1. LaBO3 [Pnma]: DFT-r2SCAN energy above hull 0.0 meV/atom, cohesive energy 7.07 eV/atom, density 5.30 g/cm³ [measured: LaBO3 (high-temperature monoclinic, P21/m): density 5.12 g/cm³ (X-ray density)]
2. monoclinic Li4InTaO6 [C2]: DFT-r2SCAN quadrupole coupling size (Ta) 273 MHz, highest NQR line (Ta) 58.4 MHz
3. tetragonal SrRh2SiP [I4mm]: DFT-r2SCAN plasma frequency 3.61 eV, rms Fermi velocity 4.23 ×10⁵ m/s, resistivity times mean free path 16.9 ×10⁻¹⁶ Ω m², lowest plasma frequency 3.52 eV, highest plasma frequency 3.77 eV, resistivity times mean free path along best axis 16.6 ×10⁻¹⁶ Ω m²
4. N-terminated δ-MoN-structured MoN(11−20) covered by Ni(111): r2SCAN+rVV10 work of separation 2.39 J/m², work of adhesion (at most twice the metal's surface energy) 2.39 J/m², contact angle 91.9 degrees, spacing 0.936 Å
5. cubic Zn3BeSe4 [P-43m]: r2SCAN + SOC valence split off energy 0.38 eV, valence spin splitting 0.00 meV, conduction spin splitting 0.00 meV
6. CaCuN [P42/mmc], interstitial Cu: DFT-HSE06 transition level above valence band (+1/0) 1.37 eV, transition level below conduction band (+1/0) 0.01 eV
7. tetragonal SrNiPdAs2 [P4/nmm]: DFT-r2SCAN formation energy -0.73 eV/atom
8. tetragonal Y2GaGe2 [P4/mbm]: DFT-r2SCAN elastic constant (C11) 78.0 GPa, elastic constant (C12) 71.5 GPa, elastic constant (C13) 57.3 GPa, elastic constant (C33) 155 GPa, elastic constant (C44) 55.5 GPa, elastic constant (C66) 31.2 GPa